First-principles data

cubic LiZn(111) on orthorhombic Sn₂S₃(001) / r2SCAN+rVV10 / shortest nearest-neighbor distance across the interface 2.35 Å / dipole-induced potential shift at the interface -1.89 eV
tetragonal CoPt(001) on cubic GaSb(100) / r2SCAN+rVV10 / shortest nearest-neighbor distance across the interface 2.47 Å / dipole-induced potential shift at the interface 0.276 eV
Cmcm NiB(010) on P42/mnm GeO2(100), fit 2 / r2SCAN+rVV10 / shortest nearest-neighbor distance across the interface 2.06 Å / dipole-induced potential shift at the interface -0.476 eV
hexagonal Ta₄AlC₃(0001) on rhombohedral AlF₃(0001) / r2SCAN+rVV10 / shortest nearest-neighbor distance across the interface 1.78 Å / dipole-induced potential shift at the interface -2.14 eV